First-principles data

r2SCAN predicts that In6Pd4Ba (space group I-42m, tetragonal) has an energy above the hull (EAH) of 40 meV per atom, an atomisation energy per atom of 3.55 eV per atom, a total DOS at the Fermi energy of 0.56 per eV per atom, a band-structure Sommerfeld coefficient γ_band of 14.6 mJ/(mol K²) and a volumetric mass density of 8.21 g/cm³.